Computed values

monoclinic HfO2 (P21/c), F on O's site next to Sr on Hf's site
functional: DFT-HSE06
remark: the host may rearrange around F_O–Sr_Hf(+1); the host may rearrange around Sr_Hf(0)
binding energy (positive if they attract) (F_O(+1) + Sr_Hf(0) → F_O–Sr_Hf(+1)): 0.66 eV

β-gallium oxide (C2/m, No. 12), S–Sn complex (S_{O}–Sn_{Ga})
functional: DFT-HSE06
remark: S_O–Sn_Ga(+5) may not be converged; S_O(+4) may not be converged; the host may rearrange around S_O(+4)
binding energy (positive if they attract) (Fermi level at the host's own trapped hole's level): -1.81 eV

m-zirconia, Hf–Mg complex (Hf_{Zr}–Mg_{Zr})
functional: PBE0
binding energy (positive if they attract) (Hf_Zr(0) + Mg_Zr(0) → Hf_Zr–Mg_Zr(0)): 0.00 eV
binding energy (positive if they attract) (Hf_Zr(0) + Mg_Zr(-2) → Hf_Zr–Mg_Zr(-2)): 0.03 eV

IGZO (InGaZnO4) (P2/m, No. 10), Al–vacancy complex (Al_{Ga}–V_{In}), modeled as an ordered alloy
functional: DFT-HSE06
remark: Al_Ga–v_In can rearrange into a lower defect
binding energy (positive if they attract) (Fermi level at mid-gap): -0.02 eV
binding energy (positive if they attract) (Fermi level at the conduction band's bottom): -0.02 eV

zinc-blende InP (F-43m), P on In's site next to Zn on In's site
functional: DFT-HSE06
binding energy (positive if they attract) (P_In(+2) + Zn_In(-1) → P_In–Zn_In(+1)): 0.57 eV
binding energy (positive if they attract) (P_In(+1) + Zn_In(-1) → P_In–Zn_In(0)): 0.34 eV
binding energy (positive if they attract) (P_In(0) + Zn_In(-1) → P_In–Zn_In(-1)): 0.08 eV

alpha-quartz silica, Hf–N complex (Hf_{Si}–N_{O})
functional: DFT-HSE06
remark: the host may rearrange around Hf_Si–N_O(+4); Hf_Si–N_O(+4) may not be converged
binding energy (positive if they attract) (Hf_Si(0) + N_O(+1) + 3 h⁺ → Hf_Si–N_O(+4)): 1.84 eV

4H-SiC (P63mc), S on C's site next to vanadium (V, which isn't a vacancy) on Si's site
functional: DFT-HSE06
binding energy (positive if they attract) (Fermi level at the valence band's top): 0.02 eV
binding energy (positive if they attract) (Fermi level at mid-gap): 1.51 eV
binding energy (positive if they attract) (Fermi level at the conduction band's bottom): 1.31 eV
binding energy (positive if they attract) (between neutral defects): 2.48 eV